Task: estimate the r²SCAN+rVV10 result for K₂MnTe₄U [P2/m].
Answer: ΔH_f -1.0 eV per atom

Task: estimate the BEEF-vdW result for HfV2C2 [R-3m].
Answer: ΔH_f -0.6 eV per atom

Q: What does r2SCAN give for LaNiSi [P-6m2]?
A: The ΔH_f is -0.7 eV per atom.

Task: estimate the r²SCAN+D3(BJ)-ATM result for Na3AsS4 [Pmn21] (remark: doubtful: it includes the strain energy of another functional's geometry).
Answer: ΔH_f -0.9 eV per atom

Q: What does r2SCAN give for AgAu₂Bi₂ [P4/mbm]?
A: The ΔH_f is 0.1 eV per atom.

Q: What does r2SCAN give for MgGeO3 [P-1] (no spin)?
A: The ΔH_f is -2.1 eV per atom.
In experiments on MgGeO3 (phase not stated), the formation enthalpy is -1208.3 kJ/mol (298 K).

Q: What does r²SCAN+rVV10 give for CuRbTe₃V [P2₁/m]?
A: The ΔH_f is -0.6 eV per atom.

Q: What does r2SCAN give for PdRe [P4/mmm]?
A: The ΔH_f is 0.3 eV per atom.

Q: What does r2SCAN give for BeCN₂ [R-3m]?
A: The ΔH_f is -0.2 eV per atom.

Q: What does r²SCAN+rVV10 give for Tl2TmYSe4 [P2/m]?
A: The ΔH_f is -1.6 eV per atom.

Q: What does r2SCAN give for Ba₂Be₂HfO₆ [R-3m]?
A: The ΔH_f is -3.2 eV per atom.

Task: estimate the r²SCAN+U+rVV10 result for Cl₆InSnTi [C2].
Answer: ΔH_f -1.4 eV per atom

Task: estimate the r2SCAN result for Fe3Ga2 [I4/mmm].
Answer: ΔH_f -0.1 eV per atom

Task: estimate the LDA result for BaO₆RuSb [P312].
Answer: ΔH_f -1.9 eV per atom

Q: What does vdW-DF-cx give for OSe₅Ti₆ [P-62m] (remark: doubtful: it includes the strain energy of another functional's geometry)?
A: The ΔH_f is -1.3 eV per atom.

Q: What does r2SCAN give for AsP₂Se₆Tl [P2₁] (remark: doubtful: it includes the strain energy of another functional's geometry)?
A: The ΔH_f is -0.2 eV per atom.

Task: estimate the r2SCAN result for Na₄O₁₂Ti₅ [C2/m].
Answer: ΔH_f -3.0 eV per atom

Task: estimate the r2SCAN result for CO₃Rb₂ [P2₁/c].
Answer: ΔH_f -1.9 eV per atom
As measured, CO3Rb2 (P21/c) has a formation enthalpy of -1136 kJ/mol (298 K).

Task: estimate the PET-MAD-S 1.6 (machine-learned potential) result for Ga₂SSb₂Se₂Te₃ [Cm] (remark: doubtful: it includes the strain energy of another functional's geometry).
Answer: ΔH_f -0.3 eV per atom

Q: What does r²SCAN+rVV10 give for SiTe [Cmc2₁]?
A: The ΔH_f is 0.0 eV per atom.

Q: What does WC give for AuCZr₂ [R-3m] (remark: doubtful: it includes the strain energy of another functional's geometry)?
A: The ΔH_f is -0.7 eV per atom.

Task: estimate the SCAN result for AlCl₃ [C2/m].
Answer: ΔH_f -1.8 eV per atom
When AlCl3 (C2/m) is measured, the formation enthalpy is -705.5 kJ/mol (monoclinic, D0_15 type, 298 K).

Q: What does SevenNet-0 (machine-learned potential) give for AsZr [P6₃/mmc] (starting model isostructural with NiAs)?
A: The ΔH_f is -1.1 eV per atom.

Q: What does r²SCAN+rVV10 give for Br₆CaHoK [P-31c]?
A: The ΔH_f is -2.2 eV per atom.

Q: What does r2SCAN give for Pd₅Te₇ [C2/m]?
A: The ΔH_f is -0.3 eV per atom.

Task: estimate the PBEsol result for Ag7Ni3 [C2/m].
Answer: ΔH_f 0.1 eV per atom

Task: estimate the r2SCAN result for AlCo₅ [Cmmm].
Answer: ΔH_f -0.1 eV per atom

Q: What does r2SCAN give for RhSbY [P-62m]?
A: The ΔH_f is -1.1 eV per atom.

Q: What does r2SCAN give for AgCuY [P2₁/c]?
A: The ΔH_f is -0.3 eV per atom.

Q: What does HSE06 give for Sn3Si11 [I-4m2] (remark: doubtful: it includes the strain energy of another functional's geometry)?
A: The ΔH_f is 0.1 eV per atom.

Q: What does LDA give for Ge₂LaMnPd [I-4m2] (remark: doubtful: it includes the strain energy of another functional's geometry)?
A: The ΔH_f is -0.6 eV per atom.

Task: estimate the r2SCAN result for Ba₄N₄Ta [C2/c].
Answer: ΔH_f -1.1 eV per atom